Computed values

compound, symmetry, case, functional, median MFP of heat-carrying phonons [nm], median group speed of heat-conducting phonon modes [km s⁻¹], median relaxation time of heat-carrying phonons [ps]
Ca2Si5N8, Cc, T = 600 K, r²SCAN, 17, 4.5, 3.8
RbSm2CuSe4, Cmcm, T = 300 K, r2SCAN+rVV10, 32, 1.8, 16
ZnIn2SnAs4, I-42m, T = 300 K, r2SCAN+rVV10, 320, 2.3, 130
SrFeTeO6, C2, T = 300 K, r2SCAN+U, 25, 2.9, 8.7
CaSc2O4, Pnma, T = 300 K, r²SCAN, 20, 4.2, 4.2
CoAs2O4, P42/m, at 300 K, r2SCAN+U, 44, 2.6, 15
trigonal Cr2S3, -, T = 600 K, r²SCAN, 33, 3.3, 9.8
BaSrTi2N4, P4mm, at 300 K, r²SCAN, 22, 2.9, 8.3
SmMnO3, Pnma, T = 600 K, r2SCAN+U, 17, 2.9, 4.8
Cu2Al6O5(BO3)4, Cm, at 300 K, r²SCAN, 39, 4.5, 9.5
ordered BeTe0.75Se0.25, P-4m2, T = 300 K, r²SCAN, 120, 2.3, 51
BiAl2S4, P4/nnc, T = 300 K, r²SCAN, 69, 2.1, 40
scheelite SrWO4, -, T = 300 K, r²SCAN, 19, 2.2, 8.2
AlTe, C2/m, T = 300 K, r2SCAN+rVV10, 54, 1.6, 29
K2Li3FeO4, P21/c, at 300 K, r2SCAN+U, 19, 3.2, 5.4
MgMnVS4, Imm2, T = 600 K, r²SCAN, 25, 3.2, 6.6